Simulation summary

Compound  Space group  System  Method  Result
HfCrN  P4/nmm  (100) surface, 6.2 Å film  DFT-PBEsol  surface energy per unit area 3.22 J m⁻²
triclinic Tl2Mn2Br7  P-1, triclinic  -  r2SCAN+U+rVV10  minimum manganese–bromine bond distance d_min 2.45 Å; minimum thallium–bromine bond distance d_min 2.86 Å